Calculated properties

Er2Yb2Mg3 (I4/mmm); GGA-PBE (remark: 4f moments left out); total spin moment 0.00 μB per formula unit
KIn2Bi3 (P-421m); r²SCAN+rVV10; total spin moment 0.00 μB per formula unit
LaNi2Sb2 (I4/mmm); r2SCAN meta-GGA; total spin moment 0.00 μB per formula unit
HgCr2F6 (Fd-3m); r²SCAN+U; total spin moment 0.00 μB per formula unit
FeCd3Se4 (P-42m); GGA-PBEsol; total spin moment 0.00 μB per formula unit
Er3Ni3Cu (Cmcm); r2SCAN meta-GGA (remark: 4f moments left out); total spin moment 0.00 μB per formula unit
VSn3O8 (Immm); GGA-PBE (remark: another spin order may be lower); total spin moment 1.00 μB per formula unit
V4CdO10 (Amm2); r2SCAN meta-GGA (remark: another spin order may be lower); total spin moment 2.00 μB per formula unit
Sm5Ir3 (P4/ncc); r2SCAN meta-GGA (remark: 4f moments left out); total spin moment 0.00 μB per formula unit
Cu3TaSe2S2 (Cmm2); HSE06 hybrid DFT; total spin moment 0.00 μB per formula unit
AgNiRhF6 (P42nm); PBE+U (remark: other calculations of this phase find no net moment); total spin moment 2.00 μB per formula unit
Na2GaAlO4 (Pc); r²SCAN+rVV10; total spin moment 0.00 μB per formula unit
TaSbO4F2 (Pnma); r²SCAN+rVV10; total spin moment 0.00 μB per formula unit
Ta3C2N (R-3m); r2SCAN meta-GGA; total spin moment 0.00 μB per formula unit
RhTeCl (P63mc); r²SCAN+rVV10; total spin moment 0.00 μB per formula unit
ErNiGe (Pnma); r2SCAN meta-GGA (remark: 4f moments left out); total spin moment 0.00 μB per formula unit